DFT results

With LDA, we obtain for boron nitride (BN) [P-6m2] a volume of the conventional unit cell (4 atoms) of 34.41 Å³.
Calculations on Bi2MgO6 [Pmn2_1] with r2SCAN yield a unit cell volume (18 atoms) of 238.3 Å³ and a volume per atom of 13.24 Å³.
With revPBE, we obtain for Ag3Ba4Ge20 [Pm-3n] a cell volume of 1365 Å³, a number of formula units Z of 2 and a volume per atom of 25.28 Å³.
Calculations on In10PtS10 [Pbam] with r2SCAN+rVV10 yield a cell volume of 1006 Å³, a number of atoms in the cell of 42 and a volume per atom of 23.96 Å³.
Calculations on HfTaC2 [C2/m] with PET-MAD-S 1.6 (machine-learned potential) yield a volume of the conventional unit cell of 281.3 Å³, a number of atoms in the cell of 24 and a volume per atom of 11.72 Å³.
Calculations on Ti6RuTeSe [P-6] with PBEsol yield a volume of the conventional unit cell (Z = 1) of 148.2 Å³.
With SevenNet-l3i5 (machine-learned potential), we obtain for Pb3SnNb2O9 [P-3m1] a volume of the conventional unit cell (15 atoms) of 239.8 Å³.
Calculations on Al2W2Ti [P4/mbm] with HSE06 yield a conventional cell volume (10 atoms) of 152.7 Å³.
Calculations on ZrLaMg6 [P4/mmm] with LDA yield a cell volume (Z = 1) of 181.3 Å³.
Calculations on Ga3Mn2V4C3 [C2/c] with r2SCAN yield a cell volume (48 atoms) of 563.5 Å³.
Calculations on Nb4Ge4BiSb3 [I4mm] with PET-OMat-S (machine-learned potential) yield a unit cell volume of 476.3 Å³ and a number of formula units Z of 2.
With r2SCAN, we obtain for Al5Cu2Hf [I4/mmm] a conventional cell volume of 237.8 Å³ and a number of formula units Z of 2.
With r2SCAN+rVV10, we obtain for Sn2ThTe4 [I-42d] a conventional cell volume of 893.8 Å³ and a number of formula units Z of 4.
Calculations on Ca3La2Ge3 [P63/mcm] with PBE yield a volume of the conventional unit cell of 481.6 Å³ and a number of formula units Z of 2.
Calculations on Hg6PAs3 [R-3m] with PBE yield a unit cell volume (hexagonal axes) of 807.4 Å³, a number of formula units Z of 3 and a volume per atom of 26.91 Å³.
With r2SCAN+rVV10, we obtain for VAgK2Se4 [Fddd] a unit-cell volume of 1792 Å³ and a number of atoms in the cell of 64.
Calculations on In2NiBa [Cmcm] with r2SCAN yield a volume of the conventional unit cell of 414.6 Å³, a number of formula units Z of 4 and a volume per atom of 25.91 Å³.
Calculations on SiGe2 [C222_1] with PBEsol yield a unit cell volume of 467.9 Å³, a number of formula units Z of 8 and a volume per atom of 19.50 Å³.
Calculations on tin monotelluride (SnTe) [P-6m2] with PBE yield a unit cell volume of 65.82 Å³, a number of formula units Z of 1 and a volume per atom of 32.91 Å³.
With r2SCAN+rVV10, we obtain for InPt2NaO6 [R3] a cell volume V (hexagonal axes) of 353.7 Å³ and a number of formula units Z of 3.
With vdW-DF-cx, we obtain for YNi2Si2 [I4/mmm] a unit cell volume of 146.2 Å³ and a number of atoms in the cell of 10.
With PBEsol, we obtain for Au7Ag2 [P-31m] a cell volume V (9 atoms) of 152.1 Å³.
Calculations on NbInSr2O6 [P2_1/c] with HSEsol yield a unit cell volume (20 atoms) of 260.4 Å³.
Calculations on TiCr2NiGd4O12 [P-1] with PBEsol yield a unit-cell volume of 220.6 Å³ and a number of formula units Z of 1.